Computed values

## defect chalcopyrite zinc gallium telluride [I-4]
PBEsol, with the gap widened to HSE06's results
optical dielectric constant ε_∞ with the gap opened to match HSE06: 8.7
static dielectric constant with the band gap corrected to the HSE06 value: 11.4

## beryllium telluride (BeTe) [F-43m], carriers: electrons
PBEsol, with the gap widened to HSE06's results
optical dielectric constant ε_∞ with the gap opened to match HSE06: 6.7
static dielectric constant with the band gap corrected to the HSE06 value: 7.9

## CdBe3Te4 [P-4m2], carriers: holes
PBEsol, with the gap widened to HSE06's results
optical dielectric constant ε_∞ with the gap opened to match HSE06: 7.0
static dielectric constant with the band gap corrected to the HSE06 value: 8.9